Q: What does r2SCAN give for Ti2NiIr9 [P4/mmm]?
A: The volume is 14.0 Å³/atom.

Task: estimate the EAM (force field) result for ordered W0.5Mo0.5Pt [Cmmm].
Answer: volume 16.2 Å³/atom

Q: What does HSE06 give for Li on Zn's site next to a vacancy of In in InGaZnO4 [P2/m] (an ordered alloy) (remark: Li_Zn–v_In can rearrange into a lower defect)?
A: The metastable transition level above valence band (-2/-3) is 1.43 eV and the metastable transition level below conduction band (-2/-3) is 1.55 eV.

Task: estimate the r2SCAN+rVV10 result for In6Se3S2 [R-3m].
Answer: calculated band gap 0.00 eV